GaBi3Se3Te3 (Pm, monoclinic) by revTPSS (remark: doubtful: it includes the strain energy of another functional's geometry) => enthalpy of formation -0.3 eV atom⁻¹
Co3S4 (Fd-3m) by r2SCAN meta-GGA => enthalpy of formation -0.5 eV atom⁻¹ [measured: formation enthalpy = -359.2 kJ/mol (298 K)]
BaPdC2 (P41) by r2SCAN+rVV10 => enthalpy of formation -0.2 eV atom⁻¹
LiScPtSi (F-43m, cubic) by r2SCAN meta-GGA => enthalpy of formation -1.0 eV atom⁻¹
Sc11Tl2B20 (P-6m2) by r2SCAN meta-GGA => enthalpy of formation -0.8 eV atom⁻¹
TiVCrMn (P4mm) by r2SCAN meta-GGA => enthalpy of formation -0.1 eV atom⁻¹
Ru8SiGe7 (R3, rhombohedral) by N12 (remark: doubtful: it includes the strain energy of another functional's geometry) => enthalpy of formation -0.5 eV atom⁻¹
Pd4Pt4In (I4/mmm, tetragonal) by r2SCAN meta-GGA => enthalpy of formation -0.2 eV atom⁻¹